Calculated properties

La₂AsP₂ (P4/nmm)
functional: rev-vdW-DF2
total magnetic moment: 0.00 μB per formula unit

1T-TiS2 (P-3m1)
functional: r2SCAN+rVV10
total magnetic moment: 0.00 μB per formula unit

Ni₄CoO₄(PO₄) (I4̄m2)
functional: r2SCAN
total magnetic moment: 4.00 μB per formula unit

Pb2HgO2I2 (C2/m)
functional: r2SCAN+rVV10
total magnetic moment: 0.00 μB per formula unit

Co₆SiGe₂ (P6̄2m)
functional: r2SCAN
remark: another spin order may be lower
total magnetic moment: 7.05 μB per formula unit

CsTa3Te3 (P63/m)
functional: rev-vdW-DF2
total magnetic moment: 0.00 μB per formula unit

ZnCuAl4O8 (F-43m)
functional: optB86b-vdW
remark: another spin order may be lower
total magnetic moment: 0.99 μB per formula unit

SrGa₂As₂ (strontium gallium arsenide) (P6₃/mmc)
functional: r2SCAN
total magnetic moment: 0.00 μB per formula unit

CuZn7Ni8O16 (C2/m)
functional: r2SCAN+U
total magnetic moment: 0.00 μB per formula unit

MnFePtNi9 (P4mm)
functional: PBEsol
remark: another spin order may be lower
total magnetic moment: 11.60 μB per formula unit

K₃FeTe₂O₉ (P3̄m1)
functional: r2SCAN+U
total magnetic moment: 0.00 μB per formula unit

intermetallic Sr₂Ni (C2/m)
functional: r2SCAN
remark: the magnetic order is undecided
total magnetic moment: 0.25 μB per formula unit